PBEsol+D3(BJ) run on strontium carbonate [R3m] finished: E_form = -2.52 eV per atom; vs experiment: SrCO3 (Pnma): formation enthalpy = -1220.1 kJ/mol (298 K)
HSE06 run on Cs2SBr4 [I4/mmm] finished: computed minimum direct band gap = 3.02 eV, bandgap calculated with spin–orbit coupling (SOC) = 2.97 eV
r2SCAN+rVV10 run on Co2SeS3 [P-3m1] finished: ε2 at 0.5 eV excluding the intraband (Drude) term = 36, ε2 at 0.75 eV excluding the intraband (Drude) term = 29, ε2 at 1 eV excluding the intraband (Drude) term = 30, ε2 at 1.25 eV excluding the intraband (Drude) term = 19, ε2 at 1.5 eV excluding the intraband (Drude) term = 15, ε2 at 2 eV excluding the intraband (Drude) term = 17
r2SCAN run on AuPtCa2 [P21/m] finished: free-carrier plasma energy without interband screening = 4.36 eV, minimum unscreened plasma energy over polarizations = 3.47 eV, lowest plasmon excitation energy = 1.27 eV, width of the transparent region above the plasmon frequency = 0.00 eV, solar-weighted absorptance of an optically thick sample = 50 %, visible light transmission (VLT) through a 10 nm film = 31 %
r2SCAN with HSE06 band edges run on HZO [P21], substitutional H impurity at the O site (H_O), Wyckoff position 2a (0.43, 0.14, 0.37) (remark: further charges may be stable) finished: charge-state transition level (+/0) referenced to the VBM = 4.83 eV, donor ionization energy (+/0) = 0.88 eV, acceptor ionization energy (0/−) = 4.83 eV, charge-state transition level (0/−) under the CBM = 0.87 eV
r2SCAN+rVV10 run on CuRb2Cs3Sb2 [R-3m] finished: average electron effective mass = 0.24 m_0
r2SCAN run on TiFeKSe3 [P21/m] finished: principal component of the electric field gradient at the potassium site = -1.19 ×10²¹ V/m², K-site field-gradient asymmetry parameter = 0.59, size of the K NMR quadrupolar coupling CQ = 1.74 MHz, frequency of the uppermost K NQR line = 0.918 MHz, principal component of the electric field gradient at the iron site = -2.20 ×10²¹ V/m², Fe-site field-gradient asymmetry parameter = 0.66
r2SCAN+rVV10 run on Ni2Si (001)/BaBiO3 (111) stack finished: shortest interatomic distance across the interface = 1.62 Å, interface dipole barrier = 0.44 eV